DFT results

crystal, space group, system, method, result
LaCuAl3, I4mm, -, r2SCAN, square root of the per-axis mean-square displacement (MSD) of La at 0 K 0.034 angstrom; square root of the per-axis mean-square displacement (MSD) of Cu at 0 K 0.045 angstrom; square root of the per-axis mean-square displacement (MSD) of Al at 0 K 0.053 angstrom
UAuSb2, P4/nmm, +3% biaxial strain in the (001) plane, PBEsol, density of electronic states g(E) within roughly 0.4 eV on either side of the Fermi level 1.734 states/eV per atom; strain energy 18.17 meV/atom; mean biaxial stress (tension positive) 3.866 GPa
Ruddlesden–Popper bilayer strontium ruthenate, No. 139, "neutral Ru vacancy, Ru-rich", r2SCAN, E_f (unrelaxed) 4.46 eV; change in total magnetic moment 1.5 μB
MgAl2O4, Cmcm, -, r2SCAN, electric field gradient (EFG) Vzz at magnesium nuclei 2.14 ×10²¹ V/m²; η of the EFG at Mg 0.25; absolute value of the nuclear quadrupole coupling constant of magnesium 10.3 MHz; highest-frequency Mg NQR line 3.05 MHz; electric field gradient (EFG) Vzz at aluminum nuclei -1.89 ×10²¹ V/m²; η of the EFG at Al 0.35
TiPt3Al2, P-3m1, -, r2SCAN, real permittivity ε′ at 633 nm -4.5; ε2 at 633 nm 17
PdIn, Pm-3m, "Si substituting for Pd, 1 in 16", LDA, density of electronic states g(E) within roughly 0.4 eV on either side of the Fermi level 0.350 states/eV per atom
Zr2PbN (zirconium lead nitride), No. 194, "neutral N vacancy, N-rich", r2SCAN, formation energy E_f 3.79 eV
Pd2Sn intermetallic, No. 62, "(010)-oriented surface, 4.3 Å thick film", PBEsol, workfunction 4.79 eV
PaCoAu intermetallic, No. 63, -, r2SCAN, enthalpy of formation -0.38 eV/atom
Mg4Si2O7(NH2)(OH), No. 8, (101)-oriented surface, r²SCAN+rVV10, γ_surf 0.90 J/m^2
GaP0.9375As0.0625/AlSb0.0625P0.9375 heterojunction on a (110) GaP substrate, -, -, HSE06 with spin–orbit coupling, conduction band discontinuity ΔEc (positive if higher in AlSb0.0625P0.9375) -0.644 eV; valence band discontinuity ΔEv (positive if higher in GaP0.9375As0.0625) 0.217 eV; theoretical bandgap of GaP0.9375As0.0625 2.151 eV; theoretical bandgap of AlSb0.0625P0.9375 1.724 eV
La2CdCl8, C2/m, -, r²SCAN+rVV10, geometric thickness of one layer (without vdW radii) 4.01 angstrom; layer-to-layer distance in the crystal 5.96 angstrom; nearest atom-pair distance across the interlayer gap 3.56 angstrom